First-principles data

Crystal & Space group & System & Functional & Remark & Result \\
\hline
BeSO4 & I-4 & electrons & r2SCAN+SOC & - & maximum PF/τ at 300 K 3.2 ×10¹⁰ W/(m K² s); maximum PF/τ at 600 K 8.9 ×10¹⁰ W/(m K² s); maximum PF/τ at 900 K 16 ×10¹⁰ W/(m K² s) \\
cesium silver antimony chloride double perovskite & - & mobile electrons & HSE06+SOC & - & maximum PF/τ at 300 K 10 ×10¹⁰ W/(m K² s); maximum PF/τ at 600 K 27 ×10¹⁰ W/(m K² s); maximum PF/τ at 900 K 45 ×10¹⁰ W/(m K² s) \\
Ca$_2$SrO$_3$ & P$\bar{3}$m1, #164 & p-type transport & r2SCAN+SOC & - & maximum PF/τ at 300 K 20 ×10¹⁰ W/(m K² s); maximum PF/τ at 600 K 53 ×10¹⁰ W/(m K² s); maximum PF/τ at 900 K 77 ×10¹⁰ W/(m K² s) \\
wurtz-stannite MgCu$_2$SiSe$_4$ & - & p-type transport & r2SCAN+SOC & - & maximum PF/τ at 300 K 6.8 ×10¹⁰ W/(m K² s); maximum PF/τ at 600 K 24 ×10¹⁰ W/(m K² s); maximum PF/τ at 900 K 38 ×10¹⁰ W/(m K² s) \\
SrBr2 & Pnma & holes & r2SCAN+SOC & - & maximum PF/τ at 300 K 10 ×10¹⁰ W/(m K² s); maximum PF/τ at 900 K 19 ×10¹⁰ W/(m K² s) \\
IrBiCa$_2$O$_8$ & Cmmm, #65 & mobile electrons & r2SCAN+SOC & The undoped crystal's own electrons and holes change the coefficient by 10 μV/K or more up to 10¹⁸ per cm³ at 300 K, up to 10²⁰ at 600 K and up to 10²¹ at 900 K, and the second set's often at heavier doping and lower temperature too. Those values, of which some even have their sign reversed, hang on the gap, and on giving electrons and holes the same relaxation time. r2SCAN usually makes a gap too narrow. HSE06 gives these bands a gap of 1.25 eV & maximum PF/τ at 300 K 14 ×10¹⁰ W/(m K² s); maximum PF/τ at 600 K 12 ×10¹⁰ W/(m K² s); maximum PF/τ at 900 K 7.6 ×10¹⁰ W/(m K² s) \\
β-tungsten disilicide & - & mobile electrons & r2SCAN+SOC & The undoped crystal's own electrons and holes change the coefficient by 10 μV/K or more up to 10¹⁹ per cm³ at 300 K, up to 10²⁰ at 600 K and up to 10²⁰ at 900 K, and the second set's often at heavier doping and lower temperature too. Those values, of which some even have their sign reversed, hang on the gap, and on giving electrons and holes the same relaxation time. HSE06 gives these bands a gap of 0.41 eV & peak relaxation-time-normalized power factor at 300 K with S at least 100 μV K⁻¹ in absolute value 7.7 ×10¹⁰ W/(m K² s) \\
Ga$_2$AgAsSe$_2$ & I$\bar{4}$m2, #119 & mobile electrons & r2SCAN+SOC & The undoped crystal's own electrons and holes change the coefficient by 10 μV/K or more up to 10¹⁸ per cm³ at 600 K and up to 10¹⁸ at 900 K, and the second set's often at heavier doping and lower temperature too. Those values hang on the gap, and on giving electrons and holes the same relaxation time. r2SCAN usually makes a gap too narrow. HSE06 gives these bands a gap of 0.84 eV & maximum PF/τ at 300 K 1.0 ×10¹⁰ W/(m K² s); maximum PF/τ at 600 K 2.8 ×10¹⁰ W/(m K² s); maximum PF/τ at 900 K 7.7 ×10¹⁰ W/(m K² s) \\
Ag3CuIn4Te8 & P-4 & electrons & r2SCAN+SOC & The undoped crystal's own electrons and holes change the coefficient by 10 μV/K or more up to 10¹⁸ per cm³ at 600 K and up to 10¹⁸ at 900 K, and the second set's often at heavier doping and lower temperature too. Those values hang on the gap, and on giving electrons and holes the same relaxation time. r2SCAN usually makes a gap too narrow. HSE06 gives these bands a gap of 0.77 eV & maximum PF/τ at 300 K 0.82 ×10¹⁰ W/(m K² s); maximum PF/τ at 600 K 4.8 ×10¹⁰ W/(m K² s); maximum PF/τ at 900 K 14 ×10¹⁰ W/(m K² s) \\
Na3POS3 & Cmc21 & electrons & r2SCAN+SOC & - & peak relaxation-time-normalized power factor at 300 K with S at least 100 μV K⁻¹ in absolute value 4.2 ×10¹⁰ W/(m K² s); peak relaxation-time-normalized power factor at 600 K with S at least 100 μV K⁻¹ in absolute value 18 ×10¹⁰ W/(m K² s) \\
Tl2PbCr2O8 & R-3m & electrons & r2SCAN+SOC & - & maximum PF/τ at 300 K 7.5 ×10¹⁰ W/(m K² s); maximum PF/τ at 600 K 15 ×10¹⁰ W/(m K² s); maximum PF/τ at 900 K 24 ×10¹⁰ W/(m K² s) \\
SrAgTeF & P4/nmm & holes & HSE06+SOC & - & maximum PF/τ at 300 K 5.5 ×10¹⁰ W/(m K² s); maximum PF/τ at 600 K 18 ×10¹⁰ W/(m K² s); maximum PF/τ at 900 K 34 ×10¹⁰ W/(m K² s) \\
LiAsSe2 & Cc & electrons & HSE06+SOC & - & maximum PF/τ at 300 K 14 ×10¹⁰ W/(m K² s); maximum PF/τ at 600 K 30 ×10¹⁰ W/(m K² s); maximum PF/τ at 900 K 50 ×10¹⁰ W/(m K² s) \\
AuCu$_3$S$_2$ & P1, #1 & p-type transport & r2SCAN+SOC & The undoped crystal's own electrons and holes change the coefficient by 10 μV/K or more up to 10¹⁸ per cm³ at 600 K and up to 10¹⁹ at 900 K, and the second set's often at heavier doping and lower temperature too. Those values, of which some even have their sign reversed, hang on the gap, and on giving electrons and holes the same relaxation time. r2SCAN usually makes a gap too narrow. HSE06 gives these bands a gap of 1.12 eV & peak relaxation-time-normalized power factor at 300 K with S at least 100 μV K⁻¹ in absolute value 4.0 ×10¹⁰ W/(m K² s); peak relaxation-time-normalized power factor at 600 K with S at least 100 μV K⁻¹ in absolute value 12 ×10¹⁰ W/(m K² s) \\
ScSe$_2$ & C2/m, #12 & mobile electrons & r2SCAN+SOC & The undoped crystal's own electrons and holes change the coefficient by 10 μV/K or more up to 10¹⁹ per cm³ at 600 K and up to 10¹⁹ at 900 K, and the second set's often at heavier doping and lower temperature too. Those values hang on the gap, and on giving electrons and holes the same relaxation time. r2SCAN usually makes a gap too narrow. HSE06 gives these bands a gap of 0.87 eV & maximum PF/τ at 300 K 7.0 ×10¹⁰ W/(m K² s); maximum PF/τ at 600 K 20 ×10¹⁰ W/(m K² s); maximum PF/τ at 900 K 33 ×10¹⁰ W/(m K² s) \\
AlBaSiH & P3m1, #156 & p-type transport & r2SCAN+SOC & The undoped crystal's own electrons and holes change the coefficient by 10 μV/K or more up to 10¹⁹ per cm³ at 900 K, and the second set's often at heavier doping and lower temperature too. Those values hang on the gap, and on giving electrons and holes the same relaxation time. r2SCAN usually makes a gap too narrow. HSE06 gives these bands a gap of 1.18 eV & peak relaxation-time-normalized power factor at 300 K with S at least 100 μV K⁻¹ in absolute value 8.6 ×10¹⁰ W/(m K² s) \\
InZn$_2$AgTe$_4$ & I$\bar{4}$2m, #121 & mobile electrons & HSE06+SOC & - & peak relaxation-time-normalized power factor at 600 K with S at least 100 μV K⁻¹ in absolute value 3.4 ×10¹⁰ W/(m K² s); peak relaxation-time-normalized power factor at 900 K with S at least 100 μV K⁻¹ in absolute value 8.8 ×10¹⁰ W/(m K² s) \\
SnGe$_2$F$_6$ & C2/c, #15 & p-type transport & HSE06+SOC & - & maximum PF/τ at 300 K 13 ×10¹⁰ W/(m K² s); maximum PF/τ at 600 K 22 ×10¹⁰ W/(m K² s); maximum PF/τ at 900 K 26 ×10¹⁰ W/(m K² s) \\
half-Heusler ErAuSn & F-43m & holes & HSE06 & - & maximum PF/τ at 300 K 12 ×10¹⁰ W/(m K² s); maximum PF/τ at 600 K 31 ×10¹⁰ W/(m K² s); maximum PF/τ at 900 K 53 ×10¹⁰ W/(m K² s) \\
CuYCaSe$_3$ & Cmcm, #63 & mobile electrons & HSE06+SOC & - & maximum PF/τ at 300 K 4.4 ×10¹⁰ W/(m K² s); maximum PF/τ at 600 K 12 ×10¹⁰ W/(m K² s); maximum PF/τ at 900 K 22 ×10¹⁰ W/(m K² s) \\
monoclinic metaboric acid (HBO$_2$) & - & mobile electrons & r2SCAN+SOC & - & peak relaxation-time-normalized power factor at 600 K with S at least 100 μV K⁻¹ in absolute value 9.5 ×10¹⁰ W/(m K² s); peak relaxation-time-normalized power factor at 900 K with S at least 100 μV K⁻¹ in absolute value 21 ×10¹⁰ W/(m K² s) \\
MgCa$_2$Li$_4$Si$_2$N$_6$ & C2/m, #12 & mobile electrons & HSE06+SOC & - & maximum PF/τ at 300 K 9.6 ×10¹⁰ W/(m K² s); maximum PF/τ at 600 K 32 ×10¹⁰ W/(m K² s); maximum PF/τ at 900 K 55 ×10¹⁰ W/(m K² s) \\
magnesium hexafluorotitanate & R$\bar{3}$, #148 & p-type transport & r2SCAN+SOC & The holes are so heavy that they may hop rather than move in bands, which the calculation assumes & maximum PF/τ at 300 K 24 ×10¹⁰ W/(m K² s); maximum PF/τ at 600 K 29 ×10¹⁰ W/(m K² s); maximum PF/τ at 900 K 30 ×10¹⁰ W/(m K² s) \\
NiSi$_3$P$_4$ & I$\bar{4}$2m, #121 & mobile electrons & r2SCAN+SOC & The undoped crystal's own electrons and holes change the coefficient by 10 μV/K or more up to 10¹⁹ per cm³ at 600 K and up to 10²⁰ at 900 K, and the second set's often at heavier doping and lower temperature too. Those values hang on the gap, and on giving electrons and holes the same relaxation time. r2SCAN usually makes a gap too narrow. HSE06 gives these bands a gap of 0.90 eV & maximum PF/τ at 300 K 14 ×10¹⁰ W/(m K² s); maximum PF/τ at 600 K 45 ×10¹⁰ W/(m K² s); maximum PF/τ at 900 K 89 ×10¹⁰ W/(m K² s) \\
orthorhombic perovskite calcium hafnate & - & p-type transport & HSE06+SOC & - & maximum PF/τ at 300 K 11 ×10¹⁰ W/(m K² s); maximum PF/τ at 600 K 22 ×10¹⁰ W/(m K² s); maximum PF/τ at 900 K 28 ×10¹⁰ W/(m K² s) \\
CuAg$_2$SbS$_4$ & I$\bar{4}$2m, #121 & mobile electrons & r2SCAN+SOC & The undoped crystal's own electrons and holes change the coefficient by 10 μV/K or more up to 10¹⁸ per cm³ at 300 K, up to 10¹⁹ at 600 K and up to 10²⁰ at 900 K, and the second set's often at heavier doping and lower temperature too. Those values hang on the gap, and on giving electrons and holes the same relaxation time. r2SCAN usually makes a gap too narrow. HSE06 gives these bands a gap of 0.68 eV & maximum PF/τ at 300 K 4.5 ×10¹⁰ W/(m K² s); maximum PF/τ at 600 K 14 ×10¹⁰ W/(m K² s); maximum PF/τ at 900 K 26 ×10¹⁰ W/(m K² s) \\
PtZnBa$_3$O$_6$ & R$\bar{3}$c, #167 & mobile electrons & r2SCAN+SOC & The electrons are so heavy that they may hop rather than move in bands, which the calculation assumes & maximum PF/τ at 300 K 9.7 ×10¹⁰ W/(m K² s); maximum PF/τ at 600 K 12 ×10¹⁰ W/(m K² s); maximum PF/τ at 900 K 10 ×10¹⁰ W/(m K² s) \\
Cr$_2$BiAgO$_8$ & I$\bar{4}$, #82 & mobile electrons & r2SCAN+SOC & The undoped crystal's own electrons and holes change the coefficient by 10 μV/K or more up to 10¹⁸ per cm³ at 900 K, and the second set's often at heavier doping and lower temperature too. Those values hang on the gap, and on giving electrons and holes the same relaxation time. r2SCAN usually makes a gap too narrow. HSE06 gives these bands a gap of 2.28 eV & maximum PF/τ at 300 K 18 ×10¹⁰ W/(m K² s); maximum PF/τ at 600 K 30 ×10¹⁰ W/(m K² s); maximum PF/τ at 900 K 34 ×10¹⁰ W/(m K² s) \\
pyrite-type silicon diphosphide & - & mobile electrons & HSE06+SOC & - & maximum PF/τ at 300 K 3.8 ×10¹⁰ W/(m K² s); maximum PF/τ at 600 K 11 ×10¹⁰ W/(m K² s); maximum PF/τ at 900 K 16 ×10¹⁰ W/(m K² s) \\
CuPt-type In$_{0.5}$Ga$_{0.5}$P & - & mobile electrons & HSE06+SOC & - & maximum PF/τ at 300 K 4.4 ×10¹⁰ W/(m K² s); maximum PF/τ at 600 K 19 ×10¹⁰ W/(m K² s); maximum PF/τ at 900 K 44 ×10¹⁰ W/(m K² s) \\
ScMg$_2$BiO$_6$ & R3, #146 & mobile electrons & r2SCAN+SOC & - & maximum PF/τ at 300 K 2.9 ×10¹⁰ W/(m K² s); maximum PF/τ at 600 K 7.9 ×10¹⁰ W/(m K² s); maximum PF/τ at 900 K 13 ×10¹⁰ W/(m K² s) \\
Sc2(CO3)3 & I213 & holes & HSE06+SOC & The holes are so heavy that they may hop rather than move in bands, which the calculation assumes & maximum PF/τ at 300 K 7.1 ×10¹⁰ W/(m K² s); maximum PF/τ at 600 K 8.0 ×10¹⁰ W/(m K² s); maximum PF/τ at 900 K 8.0 ×10¹⁰ W/(m K² s) \\